* SmIr3B2 [P6/mmm]: r2SCAN plasma frequency 4.22 eV, rms Fermi velocity 5.74 ×10⁵ m/s, resistivity times mean free path 17.0 ×10⁻¹⁶ Ω m², lowest plasma frequency 3.39 eV, highest plasma frequency 5.52 eV, resistivity times mean free path along best axis 10.3 ×10⁻¹⁶ Ω m²
* Pa2Br8F [Immm]: r2SCAN+rVV10 mean Bader basin volume (Pa) 19.6 Å³, mean Bader basin volume (Br) 40.0 Å³, mean Bader basin volume (F) 15.1 Å³
* Co11Pb3Si2 [P4/mmm]: SCAN+rVV10 net moment 0.9 μB per atom
* ScIrCuSi2 [I-4m2]: r2SCAN (remark: metallic, and in good metals electrons carry most of the heat) bulk over shear modulus 2.91, longitudinal sound speed 5.45 km/s, transverse sound speed 2.65 km/s, mean sound speed 2.97 km/s, Debye temperature 358 K, minimum lattice thermal conductivity 0.98 W/(m K)
* Fe3Co3Ga2 [Pmmm]: r2SCAN absorption of a small sphere in water (400 to 700 nm) 15 μm²/μm³, absorption of a small sphere in water (700 to 1350 nm) 5.3 μm²/μm³
* BaY2Se4 [Pnma]: r2SCAN+rVV10 density 5.21 g/cm³, energy above competing phases -73 meV/atom, cohesive energy 5.43 eV/atom [measured: density = 5.17 g/cm³ (CaFe2O4 type, X-ray)]
* La3Cu4Sn2Ge2 [Immm]: r2SCAN volume 21 Å³ per atom
* LiZn2AlSe4 [I-4]: sX-LDA volume 22 Å³ per atom